DFT results

Ta₃Te₄S₂ (#156) was studied in r2SCAN+rVV10, where its net moment per formula unit equals 2.11 μB. Within r²SCAN, Zn₂Mn₃Ge₅ (#39) is found to have a total magnetic moment per formula unit of 0.00 μB. Na2Li2AgCl5 (Immm) was studied in r²SCAN, where its magnetic moment equals 0.00 μB per formula unit. CuUP₂ (#139) was studied in HSE06, where its net moment per formula unit equals 2.00 μB. Within r2SCAN+rVV10, Al₂MgSe₄ (#166) is found to have a total magnetic moment per formula unit of 0.00 μB. Within r²SCAN, Bi₂Sr₂O₅ (#62) is found to have a magnetic moment of 0.00 μB per formula unit. Within r²SCAN, Co₂Tb₄C₃ (#10) (remark: 4f moments left out) is found to have a magnetic moment of 0.15 μB per formula unit. Within r²SCAN, Cs3AuSi4 (Pmmn) is found to have a net moment of 0.00 μB per formula unit. Within PBE, VAl₃O₆ (#148) is found to have a magnetic moment of 0.00 μB per formula unit. SnCuGeO₅ (#15) was studied in LDA (remark: another spin order may be lower), where its total spin moment per formula unit equals 1.00 μB. Within r2SCAN+SOC, Fe₂CrTiTa₄ (#123) (remark: another spin order may be lower) is found to have a total spin moment of 0.87 μB per formula unit. Ni₂Li₃NaK₂O₄ (#21) was studied in LDA+U (remark: another spin order may be lower), where its net magnetic moment per formula unit equals 2.00 μB. Within r2SCAN+rVV10, BiDyTe₃ (#160) (remark: 4f moments left out) is found to have a net moment per formula unit of 0.00 μB. Within r²SCAN, VTaO₅ (#63) is found to have a net magnetic moment of 0.00 μB per formula unit. Within r²SCAN, InAg₂F₆ (#150) is found to have a magnetic moment of 1.00 μB per formula unit. LaGeBi (Cmcm) was studied in r²SCAN, where its net moment per formula unit equals 0.00 μB.